Computed values

At the r2SCAN+rVV10 level, CeK$_2$TbTe$_4$ (P2/m) shows a magnitude of the Ce spin magnetic moment with spin-orbit coupling, excluding Tb 4f moments of 1.03 Bohr magnetons.